With DFT-r2SCAN, we obtain for YNiAl2 (Cmmm, #65) a hyperbolic window width of 0.00 eV and an average interband dielectric loss factor ε″ over the 800–2500 nm band of 24.
Calculations on La2PdAg (P2_1/m, #11) with DFT-r2SCAN yield a hyperbolic window width of 0.00 eV and an average interband dielectric loss factor ε″ over the 800–2500 nm band of 31.
With DFT-r2SCAN, we obtain for Co4Ni (I4/m) a hyperbolic window width of 0.00 eV and an average interband dielectric loss factor ε″ over the 800–2500 nm band of 38.
With DFT-r2SCAN, we obtain for Ca2Pd4GaSn3 (P-4m2) a hyperbolic window width of 0.00 eV and an average interband dielectric loss factor ε″ over the 800–2500 nm band of 35.
Calculations on Ca2Ni4AlGe3 (P-4m2, #115) with DFT-r2SCAN yield a hyperbolic window width of 0.00 eV and an average interband dielectric loss factor ε″ over the 800–2500 nm band of 36.
With r2SCAN+rVV10, we obtain for La3SnO (Cmmm) a hyperbolic window width of 0.00 eV and an average interband dielectric loss factor ε″ over the 800–2500 nm band of 33.
Calculations on LaIrZn11 (C2/m) with DFT-r2SCAN yield a hyperbolic window width of 0.00 eV and an average interband dielectric loss factor ε″ over the 800–2500 nm band of 55.
With DFT-r2SCAN, we obtain for La2Ir3AlSi4 (P-4m2, #115) a hyperbolic window width of 0.00 eV and an average interband dielectric loss factor ε″ over the 800–2500 nm band of 33.